Computed values

Mg3Mn2HgTe6 in P3m1 by PBEsol+SOC (remark: not the ground state) → magnetization M 0.83 μ_B/atom
V5Ru6Rh in Immm, #71 by r²SCAN → Fermi-level DOS projected onto V 3d orbitals (per eV per V atom) 0.89, Fermi-level DOS projected onto Ru 4d orbitals (per eV per Ru atom) 0.56, Fermi-level DOS projected onto Rh 4d orbitals (per eV per Rh atom) 0.91
double perovskite Ba2TmNbO6 by r²SCAN → elastic tensor component C11 309 GPa, elastic tensor component C12 78.6 GPa, elastic tensor component C44 81.1 GPa
BaSrMgAsP in Cmc21, #36, CB electrons by HSE06 + spin-orbit coupling → (PF/τ)_max (600 K, abs(S) ≥ 100 μV/K) 9.8 ×10¹⁰ W/(m K² s), (PF/τ)_max (900 K, abs(S) ≥ 100 μV/K) 19 ×10¹⁰ W/(m K² s)
TlAg2ScF6 in R-3 by r²SCAN → number of electrons in occupied 6s states per Tl atom 1.9, Tl 6s-band center vs. VBM (occupied states) -2.27 eV, number of electrons in occupied 6p states per Tl atom 0.4, Tl 6p-band center vs. VBM (occupied states) -3.62 eV, number of electrons in occupied 4d states per Ag atom 9.9, Ag 4d-band center vs. VBM (occupied states) -0.52 eV
Ba2CoIr3O12 in C2/m, #12 by r2SCAN+U → DOS at EF with SOC 0.40 per eV per atom
InGaAl2P3As in Cm, #8 by HSE → theoretical VBM–CBM gap 2.10 eV
MnPSe3 in C2/m, #12 by r2SCAN + spin-orbit coupling → MAE/V 0.0040 MJ/m³, anisotropy energy E_ani 0.0029 meV per magnetic atom
Y2Rh6SiB in Fm-3m, #225 by r²SCAN → N(EF) 0.72 per eV per atom
marcasite FeTe2 in Pnnm, (101) surface, ending in Te over Fe, from the bulk band edges by HSE → surface IP 4.75 eV
RbGeH in P21/m by r2SCAN+rVV10 → closest Ge–H contact distance 1.60 Å, closest Rb–H contact distance 2.71 Å
La4Co3MnO12 in P-1, at 600 K by r2SCAN+U → cutoff frequency for 50% of the phonon heat transport 63 cm-1, cutoff frequency for 90% of the phonon heat transport 372 cm-1
MgZrTi2 in P4mm, #99 by r²SCAN → plasma frequency 2.65 eV, vF,rms 2.69 ×10⁵ m/s, λ × ρ0 21.8 ×10⁻¹⁶ Ω m², lowest plasma frequency ωp 2.44 eV, ωp,max 2.76 eV, ρλ product along the best axis 19.7 ×10⁻¹⁶ Ω m²
MgZnSe2 in Cm, #8, hole carriers by HSE06 + spin-orbit coupling → S at carrier concentration 1e+18 cm⁻³ and T = 300 K 541 μV/K, S at carrier concentration 1e+19 cm⁻³ and T = 300 K 345 μV/K, S at carrier concentration 1e+20 cm⁻³ and T = 300 K 165 μV/K, S at carrier concentration 1e+21 cm⁻³ and T = 300 K 53 μV/K
BaZnB2O5 in C2, #5, evaluated at temperature T = 300 K by r²SCAN → median vg of heat-carrying phonons along the direction of lowest κ 1.7 km/s, median τ of heat-carrying phonons along the direction of lowest κ 8.3 ps
Sc2ZrGaO in P4/mmm, #123 by r²SCAN → average partial charge on scandium by Bader partitioning 1.33 e, average partial charge on zirconium by Bader partitioning 0.98 e, average partial charge on gallium by Bader partitioning -2.04 e, average partial charge on oxygen by Bader partitioning -1.59 e
film of hexagonal PdTe(10-10) on tetragonal AlGaAs2(100) [zincblende (110)] by r2SCAN+rVV10 → minimum interfacial distance 2.55 Å, dipole potential step across the interface 0.101 eV
Ti2TaMo3 in Cmmm, #65 by r²SCAN → mean Bader atomic volume of titanium 10.4 Å3, mean Bader atomic volume of tantalum 16.0 Å3, mean Bader atomic volume of molybdenum 19.8 Å3
D019 Ti3In in P63/mmc by r²SCAN → formation enthalpy -0.18 eV/atom
Cu4Mo5O17 in P-1, #2, N incorporated on the O sublattice (N_{O}) by r2SCAN, against HSE06's band edges → acceptor charge transition level referenced to the VBM 0.83 eV, deepest defect transition level, from the nearer of the VBM and CBM 0.83 eV
C4H4O2 in P21 by G0W0+BSE → lowest direct exciton binding energy 2.870 eV, excitation energy of the lowest-lying bright excitonic state 5.388 eV, refractive index at 589 nm including excitonic effects 1.597
La3CuSnSe7 in P63, Cu vacancy, in the growth that favours it most by r2SCAN+rVV10 with HSE06 band edges (remark: further charges may be stable) → charge-state +1 formation energy (EF at the VB maximum) 1.23 eV, charge-state 0 formation energy (EF at the VB maximum) 1.23 eV, charge-state -1 formation energy (EF at the VB maximum) 1.39 eV
Ca5Ag2Ga in I4/mcm, #140 by r²SCAN → average partial charge on calcium by Bader partitioning 1.27 e, average partial charge on silver by Bader partitioning -1.74 e, average partial charge on gallium by Bader partitioning -2.85 e
VWO5 in P212121, #19 by r2SCAN+U (remark: the magnetic order is undecided) → maximum magnetic moment on an individual atom 0.75 Bohr magnetons, saturation magnetization 0.10 T, energy advantage of parallel spin alignment over the best alternative arrangement 0.0 meV per magnetic atom